Calculated properties

Calculations on Ac₃Al₂TiO₉ [C2/m, No. 12] with r2SCAN+U shifted to the HSE06 gap yield a refractive index at 589 nm approximately along c* of 2.09, a refractive index at 589 nm in a direction 6° from the a axis of 2.09 and a n (E ∥ b, λ = 589 nm) of 2.10.

Calculations on Li₂AuIn [F4̄3m, No. 216] with DFT-r2SCAN yield a ⟨ε_2^inter⟩ (800–2500 nm) of 20.